DFT results

Compound	Space group	Theory	Remark	Result
rhombohedral CdTlN₃O₆	No. 146	r2SCAN	-	cell volume (hexagonal axes) 459.5 Å³; number of formula units Z 3; volume per atom 13.92 Å³
TaGeAs	P3212	OFR2	-	cell volume (9 atoms) 146.1 Å³
rhombohedral Ge₃AsO₄F₃	No. 146	r²SCAN+rVV10	-	cell volume (hexagonal axes, 33 atoms) 526.9 Å³
InGa	P4/mmm	PET-OMat-S (machine-learned potential)	doubtful: it relaxed to a cell whose proportions differ from the given one's by over 8%	cell volume 46.13 Å³; number of formula units Z 1
trigonal Yb₂O₂Se	No. 164	r2SCAN	-	cell volume 83.83 Å³; number of atoms in the cell 5
orthorhombic Ti₃Mo₅N₈	No. 25	PBE	-	cell volume 158.8 Å³; number of formula units Z 1
trigonal TiNb₃Si₂C₆	No. 156	PBE	-	cell volume (12 atoms) 154.1 Å³
tetragonal YIn₂Sn	No. 123	r2SCAN	-	cell volume 100.2 Å³; number of formula units Z 1
BSe	Fmm2	r²SCAN+rVV10	-	cell volume (Z = 8) 263.7 Å³
triclinic CrV₅F₂₄	No. 2	PBE0	-	cell volume (30 atoms) 437.7 Å³
inverse perovskite Ca₃SnO	-	SevenNet-0 (machine-learned potential)	-	cell volume 113.5 Å³; number of formula units Z 1; volume per atom 22.71 Å³
orthorhombic La₃AlP	No. 63	r2SCAN	-	cell volume 647.0 Å³; number of atoms in the cell 20; volume per atom 32.35 Å³